Simulation summary

| crystal | symmetry | theory | result |
|---|---|---|---|
| AlBa3F9 | Pnma, orthorhombic | r2SCAN | vibrational entropy (50 K) 42 J/(mol K); vibrational entropy (100 K) 122 J/(mol K); vibrational entropy (200 K) 264 J/(mol K); vibrational entropy (298 K) 369 J/(mol K); vibrational entropy (600 K) 578 J/(mol K); vibrational entropy (1000 K) 741 J/(mol K) |
| IrBaNaH6 | F-43m, cubic | r2SCAN | isochoric heat capacity (50 K) 40.5 J/(mol K); isochoric heat capacity (100 K) 65.7 J/(mol K); isochoric heat capacity (200 K) 90.9 J/(mol K); isochoric heat capacity (298 K) 113.4 J/(mol K); isochoric heat capacity (600 K) 162.9 J/(mol K); isochoric heat capacity (1000 K) 193.5 J/(mol K) |